AlPt3Zr2 in R-3m; PBEsol; cell volume (hexagonal axes, 18 atoms) 301.9 Å³
HgO4S in Pmn21; AM05; volume of the unit cell (12 atoms) 159.6 Å³; volume per atom 13.30 Å³
2H-GaP; PBEsol; volume of the conventional unit cell (4 atoms) 80.34 Å³
B2InN3 in P-6m2; rev-vdW-DF2; volume of the conventional unit cell 139.9 Å³; number of atoms in the cell 12
Hg29Li4Mn2Se32 in Cmm2; r²SCAN+rVV10; volume of the conventional unit cell 3725 Å³; number of atoms in the cell 134; volume per atom 27.80 Å³
RbY2TlS4 in P-6m2; PET-OMat-S (machine-learned potential); volume of the conventional unit cell 216.4 Å³; number of atoms in the cell 8
Fe6SiSn in P4/mmm; PBEsol; cell volume 94.99 Å³; number of atoms in the cell 8
Cr4Mo in I4/m; PBEsol; unit-cell volume (10 atoms) 120.6 Å³
In2AsP in P-4m2; GFN1-xTB (tight binding); conventional cell volume 109.0 Å³; number of formula units Z 1
3R-InSe; PBE+D3; unit-cell volume (hexagonal axes, Z = 6) 362.2 Å³
B8CrNb in C2/m; HSE06; cell volume V 163.2 Å³; number of formula units Z 2; volume per atom 8.162 Å³
O2Se in Pmc21; PET-OMat-S+D3(BJ) (machine-learned potential); cell volume V (12 atoms) 175.6 Å³
In3Ga4P3Sb4 in R3m; r2SCAN; unit-cell volume (hexagonal axes, 42 atoms) 1160 Å³
Lu7Y2Pd6Cu in P4mm; r2SCAN; cell volume (16 atoms) 345.3 Å³
AgIrPt2 in R-3m; r2SCAN; unit cell volume (hexagonal axes, Z = 3) 184.4 Å³
O6Pb2RuTa in Fm-3m; PET-OMat-S (machine-learned potential); conventional cell volume 524.0 Å³; number of formula units Z 4
InN2Sc in P3m1; MACE-MPA-0 (machine-learned potential); cell volume 60.92 Å³; number of formula units Z 1
AlCuIn2Li2Te6 in I-42d; r2SCAN; unit cell volume (Z = 4) 1489 Å³; volume per atom 31.03 Å³
Rb2SeTe2Ti in P-1; r²SCAN+rVV10; volume of the conventional unit cell 467.6 Å³; number of atoms in the cell 12; volume per atom 38.97 Å³
BaB2O3F2 in P31m; r2SCAN; volume of the unit cell (8 atoms) 87.12 Å³; volume per atom 10.89 Å³
O4PbPt in Cmmm; mBEEF; volume of the conventional unit cell 150.6 Å³; number of formula units Z 2
B11 CuTi; PBEsol; unit-cell volume (4 atoms) 55.28 Å³
1T-GeTe2 in P-3m1; r²SCAN+rVV10; cell volume V (Z = 1) 85.05 Å³
N8Si3Sn3 in Pm; r2SCAN; volume of the conventional unit cell 185.7 Å³; number of formula units Z 1
B6Ta5Zr in C2/m; PBEsol; conventional cell volume (24 atoms) 293.4 Å³
BeGeP2 in P3m1; PBEsol; volume of the conventional unit cell (4 atoms) 69.05 Å³
Mn7O12Si in I41/acd; r²SCAN0; volume of the conventional unit cell 1638 Å³; number of formula units Z 8
Ba3FeO5 in I4/mcm; r2SCAN; cell volume V (Z = 4) 621.0 Å³
P2Pt in C2/c; PET-OMat-S (machine-learned potential); unit cell volume 205.8 Å³; number of formula units Z 4
BCoMg in P4/nmm; PET-OMat-S (machine-learned potential); volume of the conventional unit cell 70.20 Å³; number of atoms in the cell 6
LaReBN in P4/nmm; r2SCAN; volume of the unit cell (8 atoms) 114.3 Å³
AlF6LiTl2 in Fm-3m; HSE06; cell volume (Z = 4) 558.5 Å³